DFT results

Task: estimate the r2SCAN+U result for tetragonal CrTiTaO6 (P42nm, No. 102).
Answer: θ_CW -16 K

Q: What does DD-RSH-CAM give for S vacancy in AgCdInS3 (Cm) (site 2a at 0.5 0 0.25)?
A: The (+2/0) thermodynamic transition level above the valence band edge is 0.62 eV and the (+2/0) thermodynamic transition level below the conduction band edge is 1.10 eV.

Task: estimate the DFT-r2SCAN result for orthorhombic AgPtPS2 (Cmc21, No. 36) (remark: signs depend on the cell's orientation).
Answer: r42 (ionic) -0.80 pm/V, r23 (ionic) -0.09 pm/V, r33 (ionic) -0.07 pm/V, r51 (ionic) -0.19 pm/V and r13 (ionic) -0.16 pm/V

Task: estimate the BEEF-vdW result for cubic TiAl3.
Answer: lowest q = 0 optical phonon frequency ν_opt (minus sign if imaginary) 260.1 cm-1

Task: estimate the r2SCAN shifted to the HSE06 gap result for hexagonal BaGa4O7 (P63/m, No. 176).
Answer: refractive index in the long-wavelength limit 1.82, high-frequency dielectric constant 3.32, n at 589 nm 1.85, long-wavelength birefringence 0.005, birefringence Δn at 589 nm 0.005 and Abbe number 46

Task: estimate the r2SCAN+rVV10 result for orthorhombic MnSn2Se3 (Pnma, No. 62).
Answer: mean Mn Bader volume 14.3 Å3, mean Sn Bader volume 25.8 Å3 and mean Se Bader volume 31.8 Å3

Task: estimate the DFT-PBEsol result for the (211) face of cubic HfAu (Pm-3m, No. 221) (remark: perhaps lowered by a distortion).
Answer: surface energy σ 1.62 J/m^2

Q: What does r2SCAN+rVV10 give for HgAlTeI (P3m1)?
A: The density of states effective mass for electrons is 1.1 m₀, the electron effective density of states (Nc) at 300 K is 3e+19 cm⁻³, the CB1–CB2 separation is 0.18 eV, the effective mass of holes is 1.9 m₀, the valence-band density-of-states effective mass is 4.4 m₀ and the effective density of states for holes at T = 300 K is 2.3e+20 cm⁻³.